Computed values

Compound	Space group	Method	ΔH$_f$ [eV atom⁻¹]
La$_8$FeAg$_2$	C2/m, No. 12	r²SCAN	-0.03